Simulation summary

Q: What does r2SCAN+rVV10 give for PtMnSe₄ [P2/m] (remark: not the ground state)?
A: The magnetic moment is 3.05 μB/formula unit.

Task: estimate the r2SCAN+U result for GdMo5O8 [P21/c].
Answer: magnetic moment 0.00 μB/formula unit

Task: estimate the DFT-r2SCAN result for TbSb [Pm-3m] (remark: 4f moments left out).
Answer: magnetic moment 0.00 μB/formula unit

Q: What does DFT-r2SCAN give for Na₄Zn₃V₃O₁₂Cl [P-43n]?
A: The magnetic moment is 0.00 μB/formula unit.

Task: estimate the r2SCAN+rVV10 result for Zr3TeSe [I4mm].
Answer: magnetic moment 0.00 μB/formula unit

Task: estimate the vdW-DF-cx result for cotunnite-type CaCl₂ [Pnma].
Answer: magnetic moment 0.00 μB/formula unit

Task: estimate the DFT-PBEsol result for RuPt₂NiSi₄ [Pm].
Answer: magnetic moment 0.21 μB/formula unit

Task: estimate the DFT-r2SCAN result for InBS₃ [R-3c].
Answer: magnetic moment 0.00 μB/formula unit